Computed values

| formula | symmetry | system | theory | result | measured |
|---|---|---|---|---|---|
| HfZrCo₄ | F-43m | - | PBEsol+DMFT | electronic specific heat coefficient 27.582 mJ/(mol K²) | - |
| FeSi | Pm-3m | +0.5% biaxial strain parallel to (111) | PBEsol+DMFT | electronic specific heat coefficient 1.932 mJ/(mol K²) | FeSi (cubic, P213): Sommerfeld coefficient = 5.1 mJ/(mol K²) (linear term below 0.1 K, from defect-induced carriers) |
| SrMnGe3 | P63/mmc | - | r2SCAN meta-GGA | convex hull distance ΔE_hull 93 meV atom⁻¹; cohesion energy 3.67 eV per atom; Fermi-level density of states 0.28 per eV per atom; unrenormalized Sommerfeld coefficient γ0 3.35 mJ/(mol K²); density ρ 6.04 g/cm³ | - |
| Cs₂CrSe₃ | Cmcm | - | r2SCAN+rVV10 | convex hull distance ΔE_hull 44 meV atom⁻¹; cohesion energy 3.32 eV per atom; Fermi-level density of states 0.41 per eV per atom; unrenormalized Sommerfeld coefficient γ0 5.88 mJ/(mol K²); density ρ 4.64 g/cm³ | - |